Simulation summary

Calculations on Au₄CaBa (space group P6/mmm, #191) with r²SCAN yield a shear modulus μ of 18.0 GPa, an E of 49.3 GPa, a Poisson's ratio ν of 0.37, a density ρ of 10.5 g/cm^3, a bulk modulus under hydrostatic loading of 56.1 GPa and an AU of 0.80.
With r²SCAN, we obtain for Zr2Ir (space group I4/mcm) a shear modulus μ of 33.5 GPa, an E of 93.2 GPa, a Poisson's ratio ν of 0.39, a density ρ of 10.2 g/cm^3, a bulk modulus under hydrostatic loading of 139 GPa and an AU of 2.5.
With r²SCAN, we obtain for NbSrBa₂O₆ (space group P2₁/c, #14) a shear modulus μ of 39.3 GPa, an E of 104 GPa, a Poisson's ratio ν of 0.33, a density ρ of 5.57 g/cm^3, a bulk modulus under hydrostatic loading of 101 GPa and an AU of 0.82.
With r²SCAN, we obtain for PbTi(BO3)2 (space group R-3) a shear modulus μ of 55 GPa and an E of 143 GPa.